DFT results

When intermetallic Sc2Ti2ReIn in #123 is calculated with DFT-PBEsol (remark: the magnetic order is undecided), the magnetization M is 0.0 μB/atom.

When intermetallic ScMnPd6 in #123 is calculated with DFT (LDA), the formation energy is -0.5 eV atom⁻¹.

When K2MgSnPo4 in #121 is calculated with r²SCAN+rVV10, the energy above the ground-state hull is 0.0 meV atom⁻¹, the atomisation energy per atom is 2.84 eV atom⁻¹, the density is 6.11 g/cm3 and the E_form (SOC) is -0.658 eV atom⁻¹.

When Au3TaSeTe3 in #160 is calculated with MACE-MPA-0 (machine-learned potential), the elastic modulus C44 is 10.81 GPa, the ν_H is 0.305, the isotropic aggregate V_P is 2.194 km s⁻¹, the polycrystalline shear wave velocity is 1.163 km s⁻¹ and the Debye characteristic temperature from elastic data is 124.2 K.

When intermetallic NaBaBi in #189 is calculated with r²SCAN and r²SCAN+rVV10, the highest infrared-active longitudinal optical mode frequency is 159 cm-1.